{"formula": "hcp Ag", "sg": "P63/mmc, hexagonal", "xc": "r²SCAN", "unit-cell volume (2 atoms) [Å³]": 34.68, "volume per atom [Å³]": 17.34}
{"formula": "NiAu2Sn4", "sg": "R-3m, rhombohedral", "xc": "PBEsol", "unit-cell volume (hexagonal axes) [Å³]": 453.6, "number of formula units Z": 3}
{"formula": "Cs2Tl4SbF9", "sg": "P1, triclinic", "xc": "r²SCAN+rVV10", "unit-cell volume [Å³]": 337.1, "number of atoms in the cell": 16}
{"formula": "PtZn15Sn8Si8P32", "sg": "P-4, tetragonal", "xc": "r²SCAN", "unit-cell volume [Å³]": 1322, "number of formula units Z": 1}